First-principles data

Calculations on Cl9Cs3Ti2 [P6_3/mmc] with r2SCAN+U+rVV10 yield a hole mass (in the ab plane) of 20 m_e.

With r2SCAN meta-GGA, we obtain for BaB2O4 [Pbcn] a hole mass (along b) of 1.6 m_e, a hole mass (along a) of 10 m_e and a hole mass (along c) of 23 m_e.